First-principles data

When YSbTe (No. 62) is calculated with a learned potential, harmonic, on a structure that the potential relaxed and DFT didn't, the upper edge divided by lower edge of the lowest-frequency gap in the phonon spectrum computed with a machine-learning force field (1 without a gap) is 1, the zero-point energy from a machine-learned potential is 22.6 meV atom⁻¹ and the vibrational entropy at 298 K from a machine-learning potential is 120.6 J/(mol K).